DFT results

| Formula | Symmetry | Theory | Result |
|---|---|---|---|
| Mn2BaP2 | #164 | SevenNet-l3i5 (machine-learned potential) | volume of the conventional unit cell 98.56 Å³; number of atoms in the cell 5 |
| CSi5N8 | #166 | MACE-MPA-0 (machine-learned potential) | volume of the conventional unit cell (hexagonal axes, Z = 3) 347.1 Å³ |